First-principles data

[r2SCAN meta-GGA] orthorhombic Na5CuO2(CO3) in Pmm2, #25: enthalpy of formation = -1.53 eV/atom
[r2SCAN meta-GGA] cubic Mg6MnS8 in Fm-3m, #225, calculated at 300 K: frequency below which phonons contribute 50% of κ_L = 83 cm⁻¹, frequency below which phonons contribute 90% of κ_L = 236 cm⁻¹